Computed values

formula & space group & system & method & result & experiment \\
\hline
calcium rhodium boride Ca$_{2}$Rh$_{5}$B$_{4}$ & Fmmm, orthorhombic & - & r2SCAN & total magnetic moment per atom 0.00 μB/atom & - \\
2H-CuScO2 & P63/mmc & - & HSE06 & calculated band gap E$_{g}$ 3.69 eV & CuScO2 (phase not stated): optical gap = 3.3 eV \\
GaBAs2 & P-4m2 & - & PET-MAD-S 1.6 (machine-learned potential) & lattice thermal conductivity at 300 K, averaged over x, y and z 63.64 W/(m K); in-plane (⊥ c) lattice thermal conductivity at 300 K 69.21 W/(m K); lattice thermal conductivity κ$_{L}$ along c at 300 K 52.49 W/(m K); directionally averaged lattice thermal conductivity at 300 K without isotope scattering 67.08 W/(m K) & - \\
Ta-Bi compound Ta$_{7}$Bi & Pm$\bar{3}$, cubic & - & r2SCAN & ρ$_{calc}$ 16.28 g/cm³; decomposition energy (negative if stable) 63 meV per atom; cohesion energy 7.19 eV atom⁻¹; total DOS at the Fermi energy 0.45 per eV per atom & - \\
ScGe$_{2}$SbTe$_{5}$ & P3m1, trigonal & - & GLLB-SC & direction-averaged hole mass m$_{h}$ (harmonic mean) 0.128 m0 & - \\
UO2Cl2 & Pnma & - & r2SCAN & ρ$_{calc}$ 5.25 g/cm³; decomposition energy (negative if stable) -86 meV per atom; cohesion energy 5.37 eV atom⁻¹ & density = 5.43 g/cm³ \\
Sn$_{3}$S$_{2}$Se$_{4}$ & R3, rhombohedral & nanosheet, 2-layer slab & PET-MAD-S 1.6+D3(BJ) (machine-learned potential) & cleaving energy 0.32 J/m2 & - \\
LuOI & Pmmn, orthorhombic & - & r2SCAN+D4 & total magnetic moment per atom 0.00 μB/atom & - \\
U$_{4}$ON$_{3}$ & Pm$\bar{3}$m, cubic & - & r2SCAN & Fermi-level spin polarization magnitude 55 % & - \\
Ga2SnCl8 & C2/m & - & optB86b-vdW & ρ$_{calc}$ 2.87 g/cm³; decomposition energy (negative if stable) 20 meV per atom & - \\
cubic BAs & F-43m & -1.5% biaxial strain in the (001) plane & PBE+D4 & direction-averaged hole mass m$_{h}$ (harmonic mean) 0.230 m0; ΔE vs. the undeformed cell 6.210 meV per atom; average of the two in-plane principal stresses (tension taken as positive) -4.983 GPa & - \\
hafnium molybdenum vanadium carbide HfMoVC$_{2}$ & R3m, rhombohedral & - & PBEsol & wavenumber of the lowest-lying optical phonon at the Brillouin zone centre (negative if imaginary) 115.7 cm^-1; phonon-limited basal-plane resistivity at 300 K 21.72 μΩ·cm; phonon resistivity ρ$_{ph}$ parallel to c at T = 300 K 23.43 μΩ·cm; dimensionless electron–phonon coupling λ$_{el}$-ph 0.325; mean free path of electrons at 300 K 8.081 nm & - \\